First-principles data

* Tl2BeSiTe4 in I-42m: r2SCAN shifted to the HSE06 gap + spin-orbit coupling n<sub>o</sub>(589 nm) 3.68, refractive index for 589 nm light polarised parallel to the c-axis 4.45
* SmHoO<sub>2</sub>Se in P2<sub>1</sub>/m, no. 11: r2SCAN shifted to the HSE06 gap refractive index at 589 nm normal to the bc plane 2.23, refractive index n<sub>b</sub> at 589 nm 2.29, refractive index for 589 nm light polarised parallel to the c-axis 2.39
* copper phosphate in P2<sub>1</sub>/c, no. 14: r2SCAN shifted to the HSE06 gap index of refraction at 589 nm for light polarized 42° from the c-axis 1.78, refractive index n<sub>b</sub> at 589 nm 1.97, index of refraction at 22° to the a-axis for a wavelength of 589 nm 2.00
* Cs<sub>2</sub>SrSnO<sub>4</sub> in I-4, no. 82: r2SCAN shifted to the HSE06 gap n<sub>o</sub>(589 nm) 1.77, refractive index for 589 nm light polarised parallel to the c-axis 1.74
* TlBa<sub>2</sub>Cu<sub>2</sub>CmO<sub>7</sub> in Pmm2, no. 25: r2SCAN shifted to the HSE06 gap index of refraction for a-polarized light (589 nm) 2.80, refractive index n<sub>b</sub> at 589 nm 2.34, refractive index for 589 nm light polarised parallel to the c-axis 2.81
* RbLiMg(BH<sub>4</sub>)<sub>4</sub> in Aea2, no. 41: r2SCAN shifted to the HSE06 gap index of refraction for a-polarized light (589 nm) 1.56, refractive index n<sub>b</sub> at 589 nm 1.54, refractive index for 589 nm light polarised parallel to the c-axis 1.55
* Cs2KV3F12 in P-1: r2SCAN+U shifted to the HSE06 gap refractive index at 589 nm for light polarized at 17° to b 1.51, index of refraction at 589 nm for light polarized 13° from the c-axis 1.52, principal refractive index at 589 nm (axis close to the bc-plane normal) 1.55
* C<sub>8</sub>H<sub>10</sub>FeN<sub>4</sub>O<sub>6</sub>S<sub>2</sub> in P-1, no. 2: r2SCAN+rVV10 shifted to the HSE06 gap refractive index at 589 nm for light polarized at 60° to b 1.55, index of refraction at 28° to the a-axis for a wavelength of 589 nm 1.94, index of refraction at 589 nm for light polarized 35° from the c-axis 1.99
* C<sub>6</sub>H<sub>8</sub>Cl<sub>2</sub>CuN<sub>2</sub> in C2/m, no. 12: r2SCAN+rVV10 shifted to the HSE06 gap index of refraction at 589 nm for light polarized 26° from the c-axis 1.74, index of refraction at 42° to the a-axis for a wavelength of 589 nm 1.90, refractive index n<sub>b</sub> at 589 nm 1.92
* Cs<sub>2</sub>CdF<sub>4</sub> in I4/mmm, no. 139: r2SCAN shifted to the HSE06 gap n<sub>o</sub>(589 nm) 1.54, refractive index for 589 nm light polarised parallel to the c-axis 1.55
* Cd<sub>2</sub>Cl<sub>3</sub>F in C2/m, no. 12: r2SCAN+rVV10 shifted to the HSE06 gap principal refractive index at 589 nm (axis close to the bc-plane normal) 1.75, index of refraction at 589 nm for light polarized 8° from the c-axis 1.77, refractive index n<sub>b</sub> at 589 nm 1.78
* monoclinic Cs2UI4Cl2 in C2/m: r2SCAN+U shifted to the HSE06 gap index of refraction at 589 nm for light polarized 48° from the c-axis 1.86, index of refraction at 40° to the a-axis for a wavelength of 589 nm 1.96, refractive index n<sub>b</sub> at 589 nm 1.98
* aluminum oxide in Cmc2<sub>1</sub>, no. 36: r2SCAN shifted to the HSE06 gap index of refraction for a-polarized light (589 nm) 1.54, refractive index n<sub>b</sub> at 589 nm 1.54, refractive index for 589 nm light polarised parallel to the c-axis 1.55 [observed: Al2O3 (hexagonal-rhombohedral, R-3c): refractive index 1.76 (ceramic, along c); Al2O3 (sapphire, R-3c): refractive index 1.76 (single crystal, at 1000 nm, in the basal plane)]
* In<sub>2</sub>GeI<sub>8</sub> in C2/m, no. 12: r2SCAN+rVV10 shifted to the HSE06 gap refractive index n<sub>b</sub> at 589 nm 2.37, index of refraction at 589 nm for light polarized 31° from the c-axis 2.48, index of refraction at 30° to the a-axis for a wavelength of 589 nm 2.52
* Co3Fe(PO4)4 in Pm: r2SCAN+U shifted to the HSE06 gap refractive index n<sub>b</sub> at 589 nm 1.90, index of refraction at 22° to the a-axis for a wavelength of 589 nm 2.10, index of refraction at 589 nm for light polarized 23° from the c-axis 2.29
* Cd(BF<sub>4</sub>)I in C2/m, no. 12: r2SCAN+rVV10 shifted to the HSE06 gap refractive index n<sub>b</sub> at 589 nm 1.59, index of refraction at 52° to the a-axis for a wavelength of 589 nm 1.73, index of refraction at 589 nm for light polarized 19° from the c-axis 1.85
* rutile-type zinc fluoride: r2SCAN shifted to the HSE06 gap n<sub>o</sub>(589 nm) 1.50, refractive index for 589 nm light polarised parallel to the c-axis 1.53 [observed: refractive index 1.502 (rutile, at 589 nm, in the basal plane), refractive index 1.525 (at 589 nm, along c)]
* Fe<sub>2</sub>(TeO<sub>3</sub>)Cl<sub>2</sub> in P2<sub>1</sub>/m, no. 11: r2SCAN+U+rVV10 shifted to the HSE06 gap index of refraction at 589 nm for light polarized 5° from the c-axis 2.02, refractive index n<sub>b</sub> at 589 nm 2.04, principal refractive index at 589 nm (axis close to the bc-plane normal) 2.18
* Na<sub>3</sub>PdSc<sub>3</sub>O<sub>8</sub> in R-3m, no. 166: r2SCAN shifted to the HSE06 gap n<sub>o</sub>(589 nm) 2.14, refractive index for 589 nm light polarised parallel to the c-axis 1.91
* Sn<sub>2</sub>TeAt<sub>2</sub> in R-3m, no. 166: r2SCAN shifted to the HSE06 gap + spin-orbit coupling n<sub>o</sub>(589 nm) 5.48, refractive index for 589 nm light polarised parallel to the c-axis 5.12
* Li<sub>2</sub>TlI<sub>2</sub>Br in P-4m2, no. 115: r2SCAN+rVV10 shifted to the HSE06 gap n<sub>o</sub>(589 nm) 2.13, refractive index for 589 nm light polarised parallel to the c-axis 2.12
* V4O7F5 in P1: r2SCAN+U shifted to the HSE06 gap index of refraction at 39° to the a-axis for a wavelength of 589 nm 2.05, index of refraction at 589 nm for light polarized 27° from the c-axis 2.29, refractive index at 589 nm for light polarized at 39° to b 2.53
* AuIrF<sub>6</sub> in P-1, no. 2: r2SCAN shifted to the HSE06 gap index of refraction at 589 nm for light polarized 40° from the c-axis 1.29, refractive index for 589 nm light polarised perpendicular to (010) 1.91, index of refraction at 37° to the a-axis for a wavelength of 589 nm 4.27
* Mg3CoCl8 in R-3m: r2SCAN+U+rVV10 shifted to the HSE06 gap n<sub>o</sub>(589 nm) 1.77, refractive index for 589 nm light polarised parallel to the c-axis 1.73
* tin(II) phenylphosphonate in Cc, no. 9: r2SCAN+rVV10 shifted to the HSE06 gap index of refraction at 47° to the a-axis for a wavelength of 589 nm 1.76, refractive index n<sub>b</sub> at 589 nm 1.93, index of refraction at 589 nm for light polarized 30° from the c-axis 1.93
* LiNdGeO<sub>4</sub> in Pbcn, no. 60: r2SCAN shifted to the HSE06 gap index of refraction for a-polarized light (589 nm) 1.89, refractive index n<sub>b</sub> at 589 nm 1.90, refractive index for 589 nm light polarised parallel to the c-axis 1.89
* TlBaVF6 in P3m1: r2SCAN+U shifted to the HSE06 gap n<sub>o</sub>(589 nm) 1.70, refractive index for 589 nm light polarised parallel to the c-axis 1.67
* CsSnIO<sub>6</sub> in P312, no. 149: r2SCAN shifted to the HSE06 gap n<sub>o</sub>(589 nm) 1.75, refractive index for 589 nm light polarised parallel to the c-axis 1.71
* Fr2AmO4 in I4/mmm: r2SCAN shifted to the HSE06 gap n<sub>o</sub>(589 nm) 2.89, refractive index for 589 nm light polarised parallel to the c-axis 2.27
* Mn<sub>3</sub>Sn(PO<sub>4</sub>)<sub>4</sub> in Pm, no. 6: r2SCAN+U shifted to the HSE06 gap 589 nm index of refraction with vibration direction nearly normal to (001) 1.39, index of refraction at 10° to the a-axis for a wavelength of 589 nm 1.80, refractive index n<sub>b</sub> at 589 nm 1.89
* tetragonal K2WBr2Cl4 in I4/m: r2SCAN+U+rVV10 shifted to the HSE06 gap n<sub>o</sub>(589 nm) 2.08, refractive index for 589 nm light polarised parallel to the c-axis 2.00
* Nd<sub>2</sub>NiO<sub>4</sub> in I4/mmm, no. 139: r2SCAN+U shifted to the HSE06 gap n<sub>o</sub>(589 nm) 2.17, refractive index for 589 nm light polarised parallel to the c-axis 2.26